{"formula": "Pt₄Sn₃Y₂Zn", "sg": "#115", "xc": "r2SCAN meta-GGA", "λ_dip (reflectance) [nm]": 450, "reflectance at the local minimum of the reflection spectrum [%]": 38}
{"formula": "Gd2W2O7", "sg": "I41/a", "xc": "r2SCAN+U", "elastic constant C11 [GPa]": 307, "elastic constant C12 [GPa]": 152, "elastic constant C13 [GPa]": 142, "elastic constant C33 [GPa]": 307, "elastic constant C44 [GPa]": 80.8, "elastic constant C66 [GPa]": 94.7}
{"formula": "Au₂O₄Sc", "sg": "#88", "case": "constrained to the ScCu₂O₄ lattice", "xc": "DFT (PBEsol)", "average DOS within approximately ±0.4 eV of the Fermi level [states/eV per atom]": 0.450}
{"formula": "Cu₄Pd₈Y", "sg": "#139", "xc": "r2SCAN meta-GGA", "L*": 79, "redness (a*)": 1, "CIE b*": 1, "chroma in the CIE L*a*b* colour space": 2}
{"formula": "Au4Cu3In", "sg": "C2/m", "case": "neutral Au-on-In antisite, 32-atom cell", "xc": "DFT (PBEsol)", "remark": "doubtful: it relaxed to a cell whose proportions differ from the given one's by over 8%", "average DOS within approximately ±0.4 eV of the Fermi level [states/eV per atom]": 0.307}
{"formula": "MgSr₂Zn₅", "sg": "#63", "xc": "r2SCAN meta-GGA", "ratio of absorption cross-section to particle volume for a small sphere suspended in water at wavelengths of 400 to 700 nm [μm²/μm³]": 26, "ratio of absorption cross-section to particle volume for a small sphere suspended in water at wavelengths of 700 to 1350 nm [μm²/μm³]": 3.8}
{"formula": "Se₄Sn₅Te", "sg": "#12", "xc": "HSE06 with spin–orbit coupling", "undoped thermopower S at 300 K with relaxation time inversely proportional to the DOS [μV/K]": 96, "undoped thermopower S at 600 K with relaxation time inversely proportional to the DOS [μV/K]": 79, "undoped thermopower S at 900 K with relaxation time inversely proportional to the DOS [μV/K]": 69}
{"formula": "S₅SeSr₆", "sg": "#12", "case": "N substitutional on S (N_S), 4h site at (0, 0.17, 0.5)", "xc": "r2SCAN+rVV10 with HSE06 band edges", "acceptor level (0/-) above Ev [eV]": 1.70, "acceptor level (0/-) below Ec [eV]": 1.65}